Computed values

Mg$_4$YZn (Pmma)
functional: r2SCAN
remark: metallic, and in good metals electrons carry most of the heat
bulk modulus divided by modulus of rigidity: 1.97
longitudinal sound velocity: 5.08 km s⁻¹
transverse sound velocity: 2.79 km s⁻¹
v$_m$: 3.11 km s⁻¹
characteristic Debye temperature Θ: 327 K
κ$_{min}$: 0.74 W m-1 K-1

NASICON-type As$_3$Hf$_2$NaO$_{12}$, Na monovacancy (VNa), under the most favorable growth conditions for the defect
functional: r2SCAN with HSE06 band edges
remark: further charges may be stable
defect formation energy of the 0 charge state for E$_F$ at the valence band edge: 1.80 eV
defect formation energy of the -1 charge state for E$_F$ at the valence band edge: 3.03 eV

Sc4RuGa12 (Im-3m)
functional: r2SCAN
bulk modulus B$_0$: 97 GPa

In$_2$SnTe (I-42d), (110)-oriented surface, top layer In, then SnTe, from the bulk band edges
functional: r2SCAN+rVV10
VBM depth below vacuum: 4.65 eV

Ag2InGaTe2Se2 (C2)
functional: HSE06 with spin–orbit coupling
intrinsic conductivity normalised by the relaxation time τ at 600 K: 0.00020 ×10¹⁸ per Ω m s
intrinsic conductivity normalised by the relaxation time τ at 900 K: 0.0096 ×10¹⁸ per Ω m s

Au$_3$Ca$_2$InZn$_4$ (P-4m2)
functional: r2SCAN
L* (CIELAB colour): 89
a* value: -1
b* (CIELAB color): 6
C*$_{ab}$: 6

ScPdPt6 (P4/mmm)
functional: r2SCAN
remark: metallic, and in good metals electrons carry most of the heat
bulk modulus divided by modulus of rigidity: 2.77
longitudinal sound velocity: 4.40 km s⁻¹
transverse sound velocity: 2.17 km s⁻¹
v$_m$: 2.44 km s⁻¹
characteristic Debye temperature Θ: 291 K
κ$_{min}$: 0.78 W m-1 K-1

AuIrSn$_4$ (P4/mmm)
functional: r2SCAN
reflectivity (450 nm): 50 %
reflectivity (550 nm): 59 %
reflectivity (633 nm): 59 %
reflectivity (650 nm): 59 %